At the r2SCAN+U+rVV10 level, AgFe2I6Cl2 [P-3] shows a N(EF) with SOC of 0.46 per eV per atom.